According to a photovoltaic cell's simulation (drift-diffusion from r2SCAN+rVV10 and HSE06, with an input set by hand), stannite InZn₂CuSe₄ (light: 638, lifetime: 1, gap: HSE06, bands: semilocal, hole mobility: 5.7) (remark: with an input set by hand) has an optical-to-electrical conversion efficiency under 638 nm laser irradiation of 40.8 %, a PV cell open circuit voltage under laser light (λ = 638 nm) of 1.04 V, a zero-bias spectral responsivity (SR) at a laser wavelength of 638 nm of 502 mA/W and a PV cell fill factor under monochromatic laser light at 638 nm of 78 %.